First-principles data

Mo3NiB3 (#63) | vdW-DF2 | D(E) averaged from about 0.4 eV below to about 0.4 eV above EF 0.398 states/eV per atom
Fm-3m TiC(100) on P63/mmc Nb4AlC3(0001) | r2SCAN+rVV10 | work of separation W_sep 3.97 J m⁻² | closest atomic contact across the interface 2.23 angstrom | work function of TiC minus that of Nb4AlC3 0.07 eV
V4O5F7 (#4) | r2SCAN+U | number of electrons in occupied 3d states per V atom 2.8 | occupied V 3d band center relative to the valence band maximum -3.89 eV | number of electrons in occupied 2p states per O atom 4.6 | occupied O 2p band center relative to the valence band maximum -3.64 eV | number of electrons in occupied 2p states per F atom 5.6 | occupied F 2p band center relative to the valence band maximum -4.67 eV
La4Cu6MnS10(1-13) surface (#2), outermost layer a half layer of S, subsurface a half layer of S and La | r²SCAN | surface energy σ 0.70 J m⁻²
BaPt3Ga2 (#191) | r²SCAN | ratio of absorption cross-section to particle volume for a small sphere suspended in water at wavelengths of 400 to 700 nm 25 μm²/μm³ | ratio of absorption cross-section to particle volume for a small sphere suspended in water at wavelengths of 700 to 1350 nm 3.9 μm²/μm³
CrV3O8 (#8) | r2SCAN+U | E above hull 28 meV/atom | calculated density 4.06 g cm⁻³
hexagonal BaZrSe3 | r2SCAN + spin-orbit coupling (remark: The undoped crystal's own electrons and holes change the coefficient by 10 μV/K or more up to 10¹⁹ per cm³ at 300 K, up to 10²⁰ at 600 K and up to 10²⁰ at 900 K, and the second set's often at heavier doping and lower temperature too. Those values hang on the gap, and on giving electrons and holes the same relaxation time. r2SCAN can close a real gap. HSE06 gives these bands a gap of 0.02 eV) | Seebeck coefficient S of the undoped material at 300 K 26 μV K⁻¹ | Seebeck coefficient S of the undoped material at 600 K 4 μV K⁻¹ | Seebeck coefficient S of the undoped material at 900 K 4 μV K⁻¹
Fe65B23Co12 metallic glass | r²SCAN (remark: a learned potential made the glass) | mass density (ρ) 7.444 g cm⁻³ | average atomic coordination 12.16 | average bond distance 2.445 angstrom | E_form 0.006 eV per atom